DFT results

DFT (LDA) run on B2 CoGa [Pm-3m] finished: unit-cell volume (2 atoms) = 22.39 Å³
DFT (r2SCAN) run on barium palladium arsenide Ba8PdAs2 [C2/m] finished: unit-cell volume (22 atoms) = 1079 Å³
DFT-PBEsol run on hexagonal rhodium monoboride finished: unit-cell volume (4 atoms) = 39.86 Å³
DFT (r2SCAN) run on K8SrCdW4ReO20(AsO4) [P1] finished: unit-cell volume = 748.0 Å³, number of atoms in the cell = 40
DFT-PBEsol run on Ca2PBr [R-3m] finished: unit-cell volume (hexagonal axes) = 314.6 Å³, number of formula units Z = 3
DFT (r2SCAN) run on zinc tin telluride Zn2Sn5Te8 [R-3m] finished: unit-cell volume (hexagonal axes) = 1434 Å³, number of formula units Z = 3, volume per atom = 31.86 Å³
DFT (r2SCAN) run on Y6Fe2Cu intermetallic [Immm] finished: unit-cell volume = 902.2 Å³, number of formula units Z = 4
PET-MAD-S 1.6 (machine-learned potential) run on Ta3PdZn2 intermetallic [P4/mmm] finished: unit-cell volume (6 atoms) = 95.91 Å³
HSEsol run on GdSi [Pnma] finished: unit-cell volume (Z = 4) = 174.0 Å³
MACE-MPA-0 (machine-learned potential) run on MgCu2SiSSe3 [Cm] finished: unit-cell volume = 346.8 Å³, number of atoms in the cell = 16
PET-OMat-S (machine-learned potential) run on Ta2Ru intermetallic [P-3m1] finished: unit-cell volume (6 atoms) = 99.50 Å³
DFT (r2SCAN) run on beryllium zinc aluminum arsenide BeZnAl6As8 [F-43m] finished: unit-cell volume = 1414 Å³, number of atoms in the cell = 64
hybrid DFT (HSE06) run on ordered ZrNbAl0.75Ga0.25 [Amm2] finished: unit-cell volume (24 atoms) = 459.8 Å³
DFT (r2SCAN) run on cesium germanide Cs3Ge [I-43m] finished: unit-cell volume (Z = 8) = 3098 Å³
DFT (r2SCAN) run on K4ThO4 [C2/m] finished: unit-cell volume (Z = 2) = 376.0 Å³
PET-OMAD-S (machine-learned potential) run on ordered Ge0.75Si0.25 [P3m1] finished: unit-cell volume (4 atoms) = 87.81 Å³
DFT (LDA) run on Pt9CdIn2 intermetallic [P-3m1] finished: unit-cell volume = 187.5 Å³, number of formula units Z = 1
revPBE run on NiPdGeSi [Pmn2_1] finished: unit-cell volume = 118.3 Å³, number of atoms in the cell = 8
DFT (r2SCAN) run on calcium gallium silicide Ca2GaSi [P2_1/m] finished: unit-cell volume (8 atoms) = 200.1 Å³, volume per atom = 25.01 Å³
DFT (r2SCAN) run on Mn2NbAl [Fm-3m] finished: unit-cell volume = 240.6 Å³, number of formula units Z = 4, volume per atom = 15.04 Å³
PBE+D3(BJ) run on TaVSe5 [Pm] finished: unit-cell volume = 178.0 Å³, number of atoms in the cell = 7
SevenNet-0+D3(BJ) (machine-learned potential) run on hafnium zirconium selenide Hf2ZrSe6 [P-3m1] finished: unit-cell volume = 217.4 Å³, number of formula units Z = 1
PET-OMat-S (machine-learned potential) run on vanadium chromium germanide V3Cr3Ge2 [Pmm2] finished: unit-cell volume = 101.5 Å³, number of formula units Z = 1, volume per atom = 12.69 Å³
r2SCAN+rVV10 run on C15H12ClF2N3O3 [P-1] finished: unit-cell volume = 667.4 Å³, number of formula units Z = 2, volume per atom = 9.270 Å³
DFT (r2SCAN) run on yttrium niobium selenide YNbSe4 [C2/c] finished: unit-cell volume = 598.4 Å³, number of atoms in the cell = 24
hybrid DFT (HSE06) run on ordered Ba2NCl0.5I0.5 [C2/m] finished: unit-cell volume (16 atoms) = 473.9 Å³
DFT (r2SCAN) run on ordered InP0.5As0.5 [R3m] finished: unit-cell volume (hexagonal axes, 24 atoms) = 649.8 Å³
DFT (r2SCAN) run on Gd2Ni2In intermetallic [P4/mbm] finished: unit-cell volume = 202.0 Å³, number of atoms in the cell = 10
PET-OMat-S (machine-learned potential) run on MnS [I-4m2] (remark: doubtful) finished: unit-cell volume (Z = 2) = 90.39 Å³, volume per atom = 22.60 Å³
DFT-PBEsol run on barium iridium antimonide BaIr2Sb2 [I4/mmm] finished: unit-cell volume = 241.2 Å³, number of atoms in the cell = 10
r2SCAN+rVV10 run on ordered Sc0.4In0.6N [Imm2] finished: unit-cell volume = 299.9 Å³, number of atoms in the cell = 20
r2SCAN+U run on potassium iron neptunium oxide K2Fe2NpO6 [Cm] finished: unit-cell volume (22 atoms) = 330.0 Å³, volume per atom = 15.00 Å³